Computed values

Task: estimate the DFT (PBEsol) result for Sr_{Cd} in stannite SnCdCu2Te4 (1 in 4) (remark: doubtful).
Answer: ΔE_sub -1.44 eV

Task: estimate the r2SCAN+rVV10 result for ZrLa3Tl3S8 [R-3m, No. 166].
Answer: calculated band gap 1.56 eV

Task: estimate the r2SCAN meta-GGA result for Ga2PtPdCa [P4/nmm, No. 129].
Answer: absorption cross section per particle volume (C_abs/V) for a small sphere immersed in water, 400 to 700 nm 28 μm²/μm³ and absorption cross section per particle volume (C_abs/V) for a small sphere immersed in water, 700 to 1350 nm 4.3 μm²/μm³

Task: estimate the r2SCAN+rVV10 result for AgGeF3 [P3].
Answer: formation energy from the elements -1.94 eV per atom

Q: What does r2SCAN meta-GGA give for InMg15 [P-6m2, No. 187] (remark: metallic, and in good metals electrons carry most of the heat)?
A: The B/G is 1.81, the longitudinal wave speed c_L is 5.67 km s⁻¹, the transverse sound velocity is 3.20 km s⁻¹, the average sound velocity is 3.56 km s⁻¹, the θ_Debye is 375 K and the minimal lattice thermal conductivity (k_min) is 0.84 W/m-K.

Q: What does PBEsol+DMFT give for RhCo4 [C2/m]?
A: The maximum long-time d-shell magnetic moment in the paramagnetic phase is 0.740 Bohr magnetons, the largest instantaneous d-shell magnetic moment is 1.626 Bohr magnetons and the m*/m_band is 2.106.

Task: estimate the r2SCAN meta-GGA result for Ga3AgSc2 [Pmm2, No. 25].
Answer: zz component of the Ag electric-field-gradient tensor in its principal axis system 13.8 ×10²¹ V/m² and electric field gradient asymmetry η at the silver nucleus 0.14

Task: estimate the r2SCAN with HSE06 band edges result for V_{Cu} in HgCu2GeSeS3 [Cm, No. 8] (in the growth that favours it most).
Answer: formation energy in the 0 charge state with the Fermi level at the valence band maximum 0.75 eV and formation energy in the -1 charge state with the Fermi level at the valence band maximum 0.79 eV

Task: estimate the r2SCAN meta-GGA result for AlAu6AgSr2 [C2/m, No. 12].
Answer: 450 nm reflectance 59 %, 550 nm reflectance 61 %, 633 nm reflectance 63 % and 650 nm reflectance 63 %

Task: estimate the r2SCAN meta-GGA result for Ca2MnRh4As3 [P-4m2].
Answer: Ca 3d PDOS at E_F (states/eV/Ca atom) 0.28, Mn 3d PDOS at E_F (states/eV/Mn atom) 0.20, Rh 4d PDOS at E_F (states/eV/Rh atom) 0.49, As 4s PDOS at E_F (states/eV/As atom) 0.022 and As 4p PDOS at E_F (states/eV/As atom) 0.43

Task: estimate the r2SCAN+rVV10 result for a (2 0 -1) slab of BiTeSe [C2/m, No. 12] (terminated by Se over Te).
Answer: outward relaxation of surface Se atoms relative to the slab center 0.07 Å

Task: estimate the r2SCAN meta-GGA result for hilgardite-type Sr2B5O9Cl.
Answer: E_above_hull 0.0 meV per atom, cohesive energy 6.49 eV per atom and ρ_calc 3.23 g/cm³